Task: estimate the r2SCAN result for a neutral Cd vacancy (site 2 of 6) in Cd6SSe4Te [Cm] (36-atom cell).
Answer: average nearest-neighbor outward relaxation at the defect site -0.187 Å and maximum host-atom displacement 0.395 Å

Q: What does r2SCAN give for a neutral missing ruthenium atom (v_Ru) (next to 8 Al) in Al₂CoRu [Pmm2] (supercell of 24 atoms)?
A: The average nearest-neighbor outward relaxation at the defect site is -0.028 Å and the maximum host-atom displacement is 0.052 Å.